Computed values

NbMoN2 in P-6m2 by MACE-MPA-0 (machine-learned potential) -> unit-cell volume 84.53 Å³, number of formula units Z 2, volume per atom 10.57 Å³
LaRuSi2 in P21/m by r2SCAN -> volume of the conventional unit cell 153.1 Å³, number of formula units Z 2
Sn4PbSe5 in I4/m by r2SCAN -> volume of the conventional unit cell (Z = 2) 555.2 Å³, volume per atom 27.76 Å³
Sr2YScAu4Zn4 in C2/m by PBEsol -> volume of the conventional unit cell (24 atoms) 517.9 Å³
Sr5Y2Pd17 in Cmm2 by r2SCAN -> conventional cell volume (48 atoms) 932.2 Å³, volume per atom 19.42 Å³
Sc2TaNbO8 in P2 by PBEsol -> cell volume V 138.3 Å³, number of formula units Z 1
Ta6Cr5Mn in Immm by r2SCAN -> unit cell volume 353.5 Å³, number of atoms in the cell 24, volume per atom 14.73 Å³
Ni6GaSb in P4/mmm by r2SCAN -> volume of the unit cell 94.32 Å³, number of atoms in the cell 8
PbBrI in P-62m by PBEsol -> unit-cell volume (9 atoms) 279.0 Å³
CuPt-ordered InAlP2 in R3m by PBE -> cell volume V (hexagonal axes) 282.2 Å³, number of formula units Z 3, volume per atom 23.51 Å³
Ba2CeZrO6 in C2/m by r2SCAN -> unit cell volume (20 atoms) 320.0 Å³, volume per atom 16.00 Å³
Ba4CoCuO6 in C2/m by PBEsol -> conventional cell volume 404.2 Å³, number of atoms in the cell 24, volume per atom 16.84 Å³
Hf2TaC in P2_1/m by r2SCAN -> cell volume V 1339 Å³, number of atoms in the cell 80
wurtzite copper hydride by AM05 -> unit-cell volume 30.84 Å³, number of formula units Z 2
CdMg2S2Se in R3m by HISS -> cell volume (hexagonal axes, 18 atoms) 440.8 Å³
Zr2CuB2 in Cmmm by PBEsol -> unit cell volume (Z = 2) 128.7 Å³, volume per atom 12.87 Å³
Ag2Al in I4/mmm by SevenNet-0 (machine-learned potential) -> unit cell volume 102.0 Å³, number of formula units Z 2
CsLiMgTe2 in I-4m2 by WC -> cell volume V (10 atoms) 326.5 Å³
La2CdSi2 in Immm by r2SCAN+rVV10 -> cell volume V 247.3 Å³, number of atoms in the cell 10
Co2In2Si3 in P-3m1 by r2SCAN -> volume of the conventional unit cell 678.3 Å³, number of atoms in the cell 42
Ca3HfSi2O9 in P2_1/c by r2SCAN -> volume of the conventional unit cell (Z = 4) 777.6 Å³
CdMoF6 in R-3 by PBEsol -> unit cell volume (hexagonal axes) 368.3 Å³, number of formula units Z 3
CaMg9Ag3 in C2/m by r2SCAN -> conventional cell volume 564.2 Å³, number of formula units Z 2, volume per atom 21.70 Å³
BaGa2As2 in P2_1/c by HSE06 -> unit cell volume 520.8 Å³, number of formula units Z 4, volume per atom 26.04 Å³